- Ni1 V1 (space group P2$_{1}$/m): MN12-L density of states N(E) averaged over approximately E$_{F}$ ± 0.2 eV 1.144 states/eV per atom, ⟨v$_{F}$⟩ 2.742 10⁵ m/s
- Co3 Ni2 Pd2 (space group R3m), -3% biaxial strain in the (11-20) plane, other dimensions held: PBEsol density of states N(E) averaged over approximately E$_{F}$ ± 0.2 eV 1.118 states/eV per atom, spin polarization P close to the Fermi level -70.75 %, highest spin moment of any atom 1.786 μB, strain energy per atom 37.50 meV per atom, mean biaxial stress (tension positive) -18.41 GPa
- Fe1 Ge1 Hf1 (space group I4/mmm), (001) face, 6.6 Å film: r2SCAN density of states N(E) averaged over approximately E$_{F}$ ± 0.2 eV 0.519 states/eV per atom, spin polarization P close to the Fermi level -12.27 %, highest spin moment of any atom 2.607 μB
- ZrTi2PdO (space group I4/mcm): PBEsol density of states N(E) averaged over approximately E$_{F}$ ± 0.2 eV 0.837 states/eV per atom, Voigt–Reuss–Hill shear modulus 60.68 GPa, E$_{Hill}$ 163.8 GPa, elastic constant C$_{11}$ 277.2 GPa, elastic constant C$_{12}$ 149.8 GPa, elastic constant C$_{13}$ 124.3 GPa